Simulation summary

ScNbCo₂Bi₂ (Pmn2₁)
functional: HSE06 with spin–orbit coupling
intrinsic Seebeck coefficient at 600 K with DOS scattering: 498 μV/K
intrinsic Seebeck coefficient at 900 K with DOS scattering: 273 μV/K

ordered BaSe₀.₈S₀.₂ (Immm), holes in the valence band
functional: r2SCAN with spin–orbit coupling
thermopower at 900 K for a doping level of 1e+18 cm⁻³: 740 μV/K
thermopower at 900 K for a doping level of 1e+19 cm⁻³: 542 μV/K
thermopower at 900 K for a doping level of 1e+20 cm⁻³: 347 μV/K
thermopower at 900 K for a doping level of 1e+21 cm⁻³: 171 μV/K

Ta₂Al (I4₁/amd)
functional: r2SCAN meta-GGA
bulk modulus K: 180 GPa

K₂LiGaSb₂ (Ibam)
functional: r2SCAN+rVV10
theoretical band-gap energy: 0.63 eV